Simulation summary

PBEsol predicts that CaCu2Au3 (space group P6/mmm, #191) has a unit cell volume (6 atoms) of 108.0 Å³ and a volume per atom of 17.99 Å³. PBEsol predicts that Cs2Cd2OSe2 (space group C2/m) has a unit-cell volume of 399.2 Å³ and a number of formula units Z of 2. PBE predicts that Cu6PtGa (space group P4/mmm, #123) has a unit cell volume (8 atoms) of 103.5 Å³. PBEsol gives Al4GaP3As2 (space group Cm) a unit-cell volume of 427.1 Å³ and a number of atoms in the cell of 20. r2SCAN gives Sr2SF2 (space group P-3m1, #164) a conventional cell volume (Z = 1) of 103.5 Å³. PBEsol gives ordered In0.75Al0.25P (space group Pm, #6) a cell volume of 191.8 Å³ and a number of atoms in the cell of 8. SevenNet-l3i5+D3(BJ) (machine-learned potential) gives Ge2SiP3 (space group Cm, #8) a volume of the unit cell (24 atoms) of 478.2 Å³. r2SCAN+D3(BJ) gives ordered Sb2S1.5Te1.5 (space group C2/m, #12) a unit cell volume of 583.8 Å³ and a number of atoms in the cell of 20. PET-OMAD-S (machine-learned potential) predicts that 8H-SiC (space group P63mc) has a unit-cell volume of 165.6 Å³ and a number of formula units Z of 8. HSE06 predicts that spinel Na2MoO4 has a conventional cell volume of 758.2 Å³ and a number of atoms in the cell of 56. r2SCAN+rVV10 predicts that TbYSb2 (space group P-3m1, #164) has a cell volume V of 122.2 Å³ and a number of atoms in the cell of 4. PET-MAD-S 1.6 (machine-learned potential) predicts that SrCu4Ag (space group F-43m) has a unit cell volume of 384.6 Å³ and a number of atoms in the cell of 24. HSE06 predicts that ScPdCu4 (space group F-43m, #216) has a volume of the unit cell (24 atoms) of 331.6 Å³. r2SCAN gives Si39BC39Sb (space group P1) a cell volume V (80 atoms) of 840.0 Å³. r2SCAN+rVV10 gives La2Tc2Cl (space group P63/mmc) a conventional cell volume of 252.3 Å³, a number of atoms in the cell of 10 and a volume per atom of 25.23 Å³. r2SCAN gives ZnSc2O4 spinel a unit cell volume of 664.7 Å³ and a number of atoms in the cell of 56. r2SCANh gives Mg23AuW7ReO48 (space group P1) a conventional cell volume of 818.4 Å³ and a number of formula units Z of 1. r2SCAN gives Ru3Al2 (space group I4/mmm, #139) a volume of the unit cell of 133.3 Å³, a number of atoms in the cell of 10 and a volume per atom of 13.33 Å³. SevenNet-0 (machine-learned potential) gives Pb2ZrRuO6 (space group P4/mmm, #123) a cell volume (10 atoms) of 139.2 Å³ and a volume per atom of 13.92 Å³. PBEsol gives BaNiZn (space group P63/mmc, #194) a cell volume of 141.2 Å³ and a number of atoms in the cell of 6. PET-OMat-S (machine-learned potential) gives SrNiGeN (space group P4/nmm) a volume of the conventional unit cell (Z = 2) of 133.7 Å³. PBEsol gives InSb (space group P4/mmm, #123) a volume of the unit cell of 56.10 Å³, a number of atoms in the cell of 2 and a volume per atom of 28.05 Å³. r2SCAN predicts that CoFe3Ni4 (space group P4/mmm) has a cell volume V (Z = 1) of 88.21 Å³. PET-MAD-S 1.6 (machine-learned potential) gives Cd2Hg6SeSTe6 (space group R3m, #160) a cell volume V (hexagonal axes) of 1604 Å³ and a number of formula units Z of 3.